Formula  Space group  Theory  M_tot [μB per formula unit]
LiZr3Au2N  Fd-3m  r2SCAN meta-GGA  0.00
RbIrPbH6  P3m1  r2SCAN meta-GGA  0.00
LaCO  C2/m  HSE06 hybrid DFT  0.00
Cu3Ga2P4  P-6m2  r2SCAN+rVV10  0.00